monoclinic CuO3S (space group C2/m); r2SCAN+rVV10; K/μ 2.00; longitudinal wave velocity 3.83 km/s; S-wave velocity VS 2.10 km/s; Debye-averaged speed of sound 2.34 km/s; Debye temp. 295 K; lower limit of lattice thermal conductivity 0.80 W/(m·K)
monoclinic sodium vanadium chloride Na2VCl6 (space group P21/c); r2SCAN+U; valence-band effective DOS at 300 K 5.2e+20 cm^-3; VB1–VB2 splitting in the spin channel of the VBM 0.00 eV; absolute VBM↑–VBM↓ separation 0.38 eV
rhombohedral potassium protactinium neptunium selenide K4Pa3NpSe8 (space group R-3m); r2SCAN+rVV10; cohesive energy 4.79 eV per atom
orthorhombic AgPdSbSe3 (space group P212121); r2SCAN+rVV10 shifted to the HSE06 gap; long-wavelength index of refraction 3.99; electronic contribution to the dielectric constant 15.9; real refractive index (589 nm) 4.41; birefringence Δn at long wavelengths 0.545; birefringence at 589 nm 1.441; direct optical absorption onset E_onset at 1 μm⁻¹ 1.22 eV
hexagonal Pd-Ag-Au compound Pd3AgAu3 (space group P63/m); r²SCAN; D(EF) with spin-orbit interaction 0.37 per eV per atom
a-Y0.6Mg0.4O1.3 on 4H-SiC; r2SCAN with hybrid band edges (remark: a learned potential made the glass; this method failed a lab check: barrier for electrons); conduction band offset (CBO, Y0.6Mg0.4O1.3 relative to 4H-SiC) 0.072 eV
LiMgAsO4 (space group Pnma), (101) surface; r2SCAN+U; surface ionization potential (IP) 6.17 eV
Bi2GeS4 (space group Pnma); r2SCAN+rVV10; hole effective mass along [010] 0.65 m0; hole mass parallel to the c-axis 1.2 m0; hole effective mass along the a axis 1.8 m0
tetragonal cesium lithium zinc oxide CsLiZnO2 (space group I-4m2); rSCAN; effective mass of electrons 0.35 m0
monoclinic strontium phosphinate (space group C2/c); r2SCAN+rVV10; effective mass of electrons 1.90 m0
rhombohedral sodium neodymium selenide NaNdSe2 (space group R-3m); r2SCAN+rVV10; bulk elastic modulus 41 GPa
orthorhombic BeGeO4Rb2 (space group Fddd); r2SCAN with spin–orbit coupling; valence-band spin-splitting energy 0.00 meV; linear-in-k valence-band spin-splitting parameter 0.00 eV Å; conduction-band spin splitting 0.00 meV; spin-splitting parameter α of the conduction band 0.00 eV Å
SnAs2O7 (space group C2), neutral O vacancy; r²SCAN; change in total cell magnetization due to one vacancy 0.00 μ_B
CaEuTi2N4 (space group Pmm2); r²SCAN; E_f -1.65 eV per atom
monoclinic Zn-Ga-Al compound Zn8GaAl2 (space group C2/m); r²SCAN; shortest Zn–Zn distance 2.70 Å; minimum Zn–Al interatomic distance 2.73 Å; minimum Zn–Ga interatomic distance 2.76 Å
orthorhombic Hg2S6SeTeZn6 (space group Imm2), (001) in-plane biaxial strain of -0.8%; r²SCAN; orientationally averaged effective hole mass (harmonic average) 0.293 m0; strain-induced change in total energy 0.712 meV/atom; average in-plane stress (tensile positive) -0.588 GPa
monoclinic calcium zinc phosphide Ca2Zn2P3 (space group C2/m), 300 K; r²SCAN; median heat-carrier MFP 32 nm; median group speed of heat-conducting phonon modes 3.0 km/s; median relaxation time of heat-carrying phonons 9.5 ps
tetragonal CmTeF (space group P4/nmm); HSE06; computed minimum vertical gap between the valence and conduction bands 1.31 eV; computed band gap including spin-orbit coupling 1.04 eV
monoclinic AsS2 (space group P21); r2SCAN+rVV10; cell volume per atom 22.7 A^3/atom
monoclinic iron cobalt nickel boride FeCoNiB3 (space group Cm), neutral missing B atom (site 4 of 6), 36-atom supercell, referenced to the pure elements; r²SCAN (remark: doubtful); formation enthalpy 1.06 eV
orthorhombic rubidium palladium selenide Rb2Pd3Se4 (space group Fddd), Pd antisite on the Rb site; r2SCAN+rVV10 with HSE06 band edges; ZPL of the conduction-band-to-defect transition (initial charge state 0) 0.92 eV; dFC (electron capture, initial charge state 0) 0.11 eV; emission peak energy for radiative electron capture in charge state 0 0.81 eV; emission FWHM at 300 K for electron capture in charge state 0 0.18 eV
tetragonal titanium germanide Ti2Ge (space group I4/mcm); r²SCAN; cell volume per atom 16.2 A^3/atom
monoclinic Sc-Ru-In compound Sc6RuIn3 (space group P21/m); r²SCAN; average Bader volume of Sc 13.5 Å^3; average Bader volume of Ru 33.6 Å^3; average Bader volume of In 33.7 Å^3
RbYbInSe3 (space group Cmcm); r2SCAN+rVV10; electric field gradient (EFG) Vzz at rubidium nuclei -0.80 ×10²¹ V/m²; quadrupole asymmetry parameter for rubidium 0.21; magnitude of the Rb quadrupole coupling constant 2.57 MHz; highest Rb NQR frequency 1.29 MHz; electric field gradient (EFG) Vzz at indium nuclei -10.1 ×10²¹ V/m²; quadrupole asymmetry parameter for indium 0.53
nickel disilicide (110)/single-layer molybdenum diselenide; r2SCAN+rVV10 with HSE06 band edges (remark: this method failed a lab check: a barrier's change between two contacts, against spectra); n-type Schottky barrier 0.980 eV; p-type Schottky barrier 0.825 eV
monoclinic Sr-Ga-Sn compound Sr3Ga2Sn4 (space group C2/m); r²SCAN; ħω_p 1.60 eV; rms Fermi velocity ⟨v_F²⟩^(1/2) 5.21 ×10⁵ m/s; bulk resistivity × electron mean free path 107 ×10⁻¹⁶ Ω m²; minimum unscreened plasma frequency 0.90 eV; largest principal value of ωp 2.14 eV; ρ × λ (best axis) 66.4 ×10⁻¹⁶ Ω m²
hexagonal hafnium germanide HfGe (space group P63/mmc); HSE06; average DOS within approximately ±0.2 eV of the Fermi level 0.272 states/eV per atom; avg. Fermi velocity vF 6.219 10⁵ m/s
orthorhombic strontium aluminum selenide SrAl2Se4 (space group Cccm), Sr-site La, Δμ at the growth limit of lowest defect ΔHf; r2SCAN+rVV10 with HSE06 band edges (remark: further charges may be stable); defect formation energy of the +1 charge state for EF at the valence band edge -2.08 eV
tetragonal strontium gallium tantalate (space group I4/m), missing Ga atom, Δμ at the growth limit of lowest defect ΔHf; r2SCAN with HSE06 band edges; formation energy (EF = Eg/2) 0.61 eV
rhombohedral Cd4S4SeZn (space group R3m), (0001) in-plane biaxial strain of +1.2%; GGA-PBEsol; minimum optical phonon frequency ω_min at the Γ point (imaginary modes negative) 29.36 1/cm
triclinic lanthanum nickel plutonium oxide La2NiPuO8 (space group P-1); r2SCAN+U shifted to the HSE06 gap; computed excess of the optical onset over the energy gap 0.33 eV; direct optical absorption onset E_onset at 10 μm⁻¹ 2.87 eV; linear absorption coefficient (direct transitions, 589 nm) 0.00 per μm; theoretical maximum power conversion efficiency of a 0.5 μm thick solar cell from direct absorption 11.1 %
AgInBi2 (space group P4/mmm); r2SCAN+rVV10; imaginary part of the interband dielectric function at 3 eV 15; imaginary part of the interband dielectric function at 5 eV 3.5